First-principles data

We ran r2SCAN on Mg₈Pd₂Ga (space group Cm) and found that its unit cell volume (22 atoms) is 423.1 Å³ and its volume per atom is 19.23 Å³.
We ran PET-OMat-S (machine-learned potential) on Ni₆GaSi₂ (space group P6̄2m) and found that its cell volume is 101.7 Å³, its number of atoms in the cell is 9 and its volume per atom is 11.30 Å³.
When CeCoB₄ (space group Cmmm) is calculated with PBE, the unit cell volume (Z = 4) is 238.1 Å³.
We ran r²SCAN+rVV10 on NaGaSb₄ (space group Pnma) and found that its unit-cell volume is 722.9 Å³, its number of atoms in the cell is 24 and its volume per atom is 30.12 Å³.
When ScTi₂B₆ (space group P6/mmm) is calculated with r2SCAN, the conventional cell volume is 80.91 Å³ and the number of atoms in the cell is 9.
When RhNi₄ (space group I4/m) is calculated with PET-OMat-S (machine-learned potential), the cell volume is 115.5 Å³ and the number of atoms in the cell is 10.
When Heusler MnPd₂Sb (space group Fm3̄m) is calculated with PET-OMat-S (machine-learned potential), the unit cell volume (Z = 4) is 270.5 Å³.
We ran PBEsol on Cs2AgYCl6 (space group Fm-3m) and found that its unit cell volume is 1181 Å³ and its number of formula units Z is 4.